DFT results

crystal & space group & case & theory & result \\
\hline
NaBrF2 & P63/mmc & at 16 GPa & HSE06 & theoretical smallest direct gap 2.176 eV \\
monoclinic BaBi$_2$O$_4$ & C2/m & - & r2SCAN+D3(BJ) & a 19.66 Å; unit-cell parameter b 4.429 Å; cell parameter along the c axis 6.151 Å; mass density 7.686 g/cc; nearest-neighbor distance averaged over all atoms 2.147 Å; β (conventional cell) 92.04 degrees \\
NiPdB & Fdd2 & - & r²SCAN & hyperbolic spectral bandwidth Δ(ħω) 0.00 eV; absorptive part ε$_2$ of the interband dielectric function averaged from 800 to 2500 nm 40 \\
trigonal MgPb$_2$SSe$_2$ & P$\bar{3}$m1 & - & LAK & cell volume per atom 26.8 Å3/atom \\